Task: estimate the r2SCAN meta-GGA result for orthorhombic Sc₅HfCo₆ in Cmmm, #65.
Answer: plasma frequency 4.39 eV, rms Fermi velocity 5.69 ×10⁵ m/s, resistivity times mean free path 15.1 ×10⁻¹⁶ Ω m², lowest plasma frequency 4.27 eV, highest plasma frequency 4.53 eV and resistivity times mean free path along best axis 14.0 ×10⁻¹⁶ Ω m²

Q: What does r²SCAN + SOC give for mobile electrons in half-Heusler FeZrTe (remark: The undoped crystal's own electrons and holes change the coefficient by 10 μV/K or more up to 10¹⁸ per cm³ at 900 K, and the second set's often at heavier doping and lower temperature too. Those values hang on the gap, and on giving electrons and holes the same relaxation time. r2SCAN usually makes a gap too narrow. HSE06 gives these bands a gap of 1.77 eV)?
A: The Seebeck coefficient at 300 K (doping 1e+18 per cm³) is -731 μV/K, the Seebeck coefficient at 300 K (doping 1e+19 per cm³) is -533 μV/K, the Seebeck coefficient at 300 K (doping 1e+20 per cm³) is -338 μV/K and the Seebeck coefficient at 300 K (doping 1e+21 per cm³) is -166 μV/K.

Task: estimate the r2SCAN meta-GGA result for the H interstitial in cubic La₃GaN in Pm-3m, #221.
Answer: binding energy of one added H atom 0.33 eV, volume that one added H atom takes up -1.5 Å³ and change of the cell's net moment with one H atom added 0.00 μB

Task: estimate the r2SCAN meta-GGA result for rhombohedral Nb₃N₂ in R-3c, #167.
Answer: plasma energy (a) 3.8 eV and plasma energy (c) 4.1 eV

Q: What does r²SCAN+rVV10 give for SrIr4Bi12 in Im-3?
A: The bulk modulus is 87 GPa.

Q: What does HSE06 hybrid DFT give for the (11-20) surface of trigonal Ti₂V₄W₃ in P-3m1, #164 (8.7 Å film)?
A: The theoretical band gap is 0.00 eV.

Task: estimate the r²SCAN + SOC result for tetragonal MgHg₂CdS₄ in I-42m, #121.
Answer: valence spin splitting 6 meV, valence spin splitting coefficient α 0.24 eV Å, conduction spin splitting 0.00 meV and conduction spin splitting coefficient α 0.10 eV Å

Q: What does r2SCAN meta-GGA give for orthorhombic AgAlS₂ in Pna2₁, #33?
A: The electronic permittivity is 5.22, the ionic permittivity is 2.38, the refractive index is 2.29, the birefringence is 0.054, the reflectance below the gap is 0.153 and the electronic polarisability is 11.9 Å³ per formula unit.
Experiment gives AgAlS2 (chalcopyrite, I-42d) a refractive index of 2.3.